DFT results

| compound | space group | theory | result |
|---|---|---|---|
| Cu2Te | Imm2 | GGA-PBE | volume of the unit cell (Z = 2) 129.3 Å³; volume per atom 21.54 Å³ |
| Ti4GaSiN2 | P-6m2 | r²SCAN | unit cell volume (8 atoms) 100.6 Å³ |
| ScAl3N4 | P3m1 | r²SCAN | cell volume V 90.92 Å³; number of formula units Z 1 |
| CsCuSnN2 | P-4m2 | GGA-PBEsol | conventional cell volume (5 atoms) 97.86 Å³ |
| AuAg2In | Pmmm | LDA | unit cell volume 68.66 Å³; number of atoms in the cell 4 |
| hexagonal Pd2Si | - | GGA-PBEsol | volume of the unit cell 124.9 Å³; number of formula units Z 3 |
| WC-type MoN | P-6m2 | r²SCAN+rVV10 | unit cell volume (2 atoms) 20.11 Å³ |
| W6RhPt | P4/mmm | GGA-PBEsol | cell volume 122.4 Å³; number of formula units Z 1 |
| Ba3CaGe2 | Ibam | r²SCAN+rVV10 | unit cell volume 886.1 Å³; number of formula units Z 4 |
| NaAg2Cu3Cl6 | P31m | PET-OMat-S (machine-learned potential) | volume of the unit cell (12 atoms) 279.6 Å³ |
| TiPdGeSi | Pmn21 | LDA | conventional cell volume 116.3 Å³; number of atoms in the cell 8 |
| Ga2ScAlO6 | P4/mmm | GGA-PBEsol | cell volume V 113.9 Å³; number of formula units Z 1 |
| Mg2CuAl | P4mm | EAM (force field) | volume of the unit cell (4 atoms) 73.41 Å³; volume per atom 18.35 Å³ |
| Ta3TiVC5 | I4mm | r²SCAN | volume of the conventional unit cell 211.4 Å³; number of formula units Z 2 |
| BaIn4 | I4/mmm | r²SCAN | unit-cell volume (10 atoms) 303.2 Å³ |
| La2HfO5 | Cmc21 | r²SCAN | unit cell volume (32 atoms) 456.3 Å³ |
| PbBiFeHfO6 | R3 | r²SCAN+U | unit cell volume (hexagonal axes) 402.9 Å³; number of formula units Z 3 |
| Rb2PdH6 | Fm-3m | PBEsol0 | volume of the conventional unit cell (36 atoms) 602.2 Å³ |
| Rh3Pt | I4/mmm | GGA-PBEsol | unit-cell volume 111.0 Å³; number of atoms in the cell 8 |
| Be2Zn3SSe4 | I-4m2 | r²SCAN | unit cell volume 396.4 Å³; number of atoms in the cell 20 |
| LaBiOSe2 | P4/nmm | HSE06+D3 | unit cell volume 238.6 Å³; number of atoms in the cell 10 |
| Mn6InSnC2 | P4/mmm | LDA | conventional cell volume (Z = 1) 111.9 Å³ |
| MgAlSi | P4/nmm | rev-vdW-DF2 | volume of the unit cell (6 atoms) 108.3 Å³ |
| ScMoC2 | P63/mmc | r²SCAN | cell volume V (Z = 2) 88.64 Å³ |